DFT results

| Formula | Space group | Theory | Remark | Total spin moment per formula unit [μB] |
|---|---|---|---|---|
| hexagonal MgRh6BeP3 | P-6m2 | r2SCAN | - | 0.00 |
| tetragonal MnFe4Al3 | P4/mmm | HISS | doubtful: it relaxed to a cell whose proportions differ from the given one's by over 8% | 15.23 |
| Ca2Co3Ag | R-3m | vdW-DF-C09 | another spin order may be lower | 3.43 |
| orthorhombic LiMgNbO4 | Imma | r²SCANh | - | 0.00 |
| monoclinic Cs3AlTe3 | P21/c | r²SCAN+rVV10 | - | 0.00 |
| monoclinic Ba6In4NOClF24 | Pm | r2SCAN | - | 0.00 |
| triclinic CdGa3SnP5 | P1 | r²SCAN+rVV10 | - | 0.00 |
| tetragonal Sr10Mg21Ge15 | I4/m | LDA | - | 0.00 |
| monoclinic Bi2In3S7 | C2/m | r²SCAN+rVV10 | - | 0.00 |
| TbMnO3 | Pnma | PBE | in its own antiferromagnetic order; 4f moments left out | 0.00 |
| tetragonal Cs2CuHCl6 | P42/mnm | r²SCAN+rVV10 | - | 0.00 |
| orthorhombic Ru3P4 | Pmn21 | r²SCAN+rVV10 | - | 0.00 |
| monoclinic Y7Cr8O24 | Pm | r2SCAN | the magnetic order is undecided | 0.00 |
| Sr2TaN3 | C2/c | r2SCAN | - | 0.00 |
| kagome-staircase nickel orthovanadate | - | r²SCAN+rVV10 | - | 6.00 |
| tetragonal Th2Ge2As | I4/mmm | r²SCAN+rVV10 | - | 0.00 |